{"compound": "BaMgAg₂In", "space_group": "I-4m2", "method": "DFT-r2SCAN", "unit cell volume [Å³]": 265.7, "number of formula units Z": 2, "volume per atom [Å³]": 26.57}
{"compound": "Ge₃Si", "space_group": "P-4m2", "method": "DFT-r2SCAN", "unit cell volume [Å³]": 88.16, "number of formula units Z": 1, "volume per atom [Å³]": 22.04}
{"compound": "LiYSiO₄", "space_group": "P2₁/c", "method": "DFT-r2SCAN", "unit cell volume [Å³]": 331.8, "number of formula units Z": 4}
{"compound": "antifluorite Ca₂Ge", "method": "DFT (LDA)", "unit cell volume [Å³]": 344.6, "number of formula units Z": 4, "volume per atom [Å³]": 28.71}
{"compound": "Ba₂SnTe₃", "space_group": "P-3m1", "method": "DFT-r2SCAN", "unit cell volume (Z = 1) [Å³]": 241.4}
{"compound": "CuTiO₃", "space_group": "P-1", "method": "DFT-r2SCAN", "unit cell volume [Å³]": 105.2, "number of formula units Z": 2}
{"compound": "BaCaSr₂Zn₂Bi₄", "space_group": "Cm", "method": "DFT-r2SCAN", "unit cell volume [Å³]": 681.5, "number of formula units Z": 2}
{"compound": "RePtSb", "space_group": "F-43m", "method": "SevenNet-0 (machine-learned potential)", "unit cell volume [Å³]": 234.3, "number of formula units Z": 4}
{"compound": "V₃Pd₂", "space_group": "I4/mmm", "method": "DFT-HSE06", "unit cell volume (10 atoms) [Å³]": 137.6}
{"compound": "Rb2K4CdP2Te", "space_group": "R-3m", "method": "DFT-r2SCAN", "unit cell volume (hexagonal axes) [Å³]": 1226, "number of formula units Z": 3}
{"compound": "HfVN2", "space_group": "Pmmn", "method": "DFT-r2SCAN", "unit cell volume [Å³]": 80.58, "number of formula units Z": 2, "volume per atom [Å³]": 10.07}
{"compound": "LaInC", "space_group": "P4/nmm", "method": "DFT-HSE06", "unit cell volume [Å³]": 147.0, "number of formula units Z": 2}